Computed values

Ca3Au2Zn (space group P4/mmm) by r2SCAN → average Bader charge of Ca 1.36 e, average Bader charge of Au -1.46 e, average Bader charge of Zn -1.15 e
TaWSe4 (space group Pm) by r2SCAN+rVV10 → 11 component of the elastic stiffness tensor in Voigt notation 189 GPa, 12 component of the elastic stiffness tensor in Voigt notation 41.7 GPa, 13 component of the elastic stiffness tensor in Voigt notation 10.6 GPa, 22 component of the elastic stiffness tensor in Voigt notation 189 GPa, 23 component of the elastic stiffness tensor in Voigt notation 10.4 GPa, 33 component of the elastic stiffness tensor in Voigt notation 49.4 GPa
chalcopyrite cadmium germanium phosphide (space group I-42d) by r2SCAN → CBM effective mass 0.11 m₀
cubic dysprosium oxide, interstitial Cr atom by DD-RSH-CAM (remark: further charges may be stable) → ZPL position for hole capture by a center of charge +2 3.99 eV, Franck-Condon shift dFC for capture of a hole by a center of charge +2 2.10 eV, mean energy of the phonons coupled to hole capture by a centre of charge +2 52 meV, Huang–Rhys factor S (lower bound, hole capture, q = +2) 40.8, classical hole capture barrier (q = +2) 0.43 eV, PL band maximum ħω_max for radiative capture of a VBM hole in charge state +2 1.89 eV